DFT results

Au2CdSiS3Te (Cm)
functional: HSE06
theoretical band gap: 0.99 eV

Be2PN3 (Cc)
functional: HSE06
theoretical band gap: 4.96 eV